| Compound | Space group | Method | Result |
|---|---|---|---|
| Bi2Ge2InPt7 | I4/mmm, No. 139 | DFT (r2SCAN) | energy above the convex hull 60 meV per atom; E_coh 4.90 eV atom⁻¹; N(EF) 0.51 per eV per atom; unenhanced Sommerfeld coefficient γ 14.4 mJ/(mol K²); ρ 14.16 g/cm3; ΔEf with SOC -0.299 eV atom⁻¹ |
| Pd3Rh3Ti2 | Pmmm, No. 47 | DFT (r2SCAN) | energy above the convex hull 42 meV per atom; E_coh 5.37 eV atom⁻¹; N(EF) 0.90 per eV per atom; unenhanced Sommerfeld coefficient γ 17.04 mJ/(mol K²); ρ 10.49 g/cm3 |